When tetragonal VGeSb (I4mm) is calculated with PET-OMAD-S (machine-learned potential), the cell volume (6 atoms) is 100.9 Å³ and the volume per atom is 16.82 Å³.